cesium silver chloride (CsAgCl3) (I4/mmm), valence-band holes by HSE06 + spin-orbit coupling -> Seebeck coefficient at 600 K (doping 1e+18 per cm³) -10 μV/K, Seebeck coefficient at 600 K (doping 1e+19 per cm³) -10 μV/K, Seebeck coefficient at 600 K (doping 1e+20 per cm³) -9 μV/K, Seebeck coefficient at 600 K (doping 1e+21 per cm³) 7 μV/K
BaSrSb2As2 (Pm) by MACE-MPA-0 (machine-learned potential) -> shear modulus (Hill average) 15.86 GPa, Young's modulus (Hill average) 41.03 GPa, Poisson's ratio (Hill average) 0.294, longitudinal speed of sound in a polycrystal 3.151 km/s, transverse speed of sound in a polycrystal 1.703 km/s, elastic Debye temperature 179.6 K
Mg4PdIn2 intermetallic (Cmmm) by r2SCAN -> mean Bader charge (Mg) 1.45 e, mean Bader charge (Pd) -2.93 e, mean Bader charge (In) -1.44 e
lanthanum zinc aluminum germanide (La3ZnAl3Ge2) (P-62m) by r2SCAN -> states at the Fermi level 0.32 per eV per atom
yttrium copper selenide (Y2CuSe) (R-3m), temperature: 300 by r²SCAN+rVV10 -> share of the heat-carrying phonons' scattering that is by four-phonon collisions at 300 K by the Boltzmann equation in r2SCAN 5.2 %, free path beyond which half of the heat is carried at 300 K by the Boltzmann equation in r2SCAN 17.2 nm
barium magnesium tin germanide (Ba2Mg4SnGe3) (P-4m2) by r2SCAN -> plasma frequency 4.27 eV, rms Fermi velocity 9.88 ×10⁵ m/s, resistivity times mean free path 31.6 ×10⁻¹⁶ Ω m², lowest plasma frequency 0.48 eV, highest plasma frequency 5.22 eV, resistivity times mean free path along best axis 21.3 ×10⁻¹⁶ Ω m²
LiMgPtGe (F-43m) by r2SCAN -> colour CIELAB (L*) 53, colour CIELAB (a*) 37, colour CIELAB (b*) -17, colour CIELAB (C*) 41
Mg4CdS5 (I-4m2) by r2SCAN -> density 2.65 g/cm³, energy above competing phases 27 meV/atom, cohesive energy 3.75 eV/atom